DFT-PBEsol predicts that rutile HfO2 in P42/mnm (-3% uniaxial strain along [100]) has a static dielectric constant ε0 of 25.9. Experiment gives unstrained HfO2 (phase not stated) a static permittivity of 21 (approximate value). GLLB-SC gives tetragonal Al₃P₂Sb in I4̄m2, no. 119 ((001)-plane biaxial strain: +0.8%) (remark: doubtful) a directionally averaged hole effective mass (harmonic mean) of 0.318 mₑ. r2SCAN+U gives monoclinic CrCuBa₂O₆ in P2, no. 3 a net spin moment of 0.00 μ_B/atom. hybrid DFT (HSE06) predicts that orthorhombic InZn₂CuS₄ in Pmn2₁, no. 31 has a computed direct gap Eg^dir of 2.09 eV, a calculated density of 4.38 g cm⁻³ and an energy above the convex hull of competing phases of 6 meV atom⁻¹.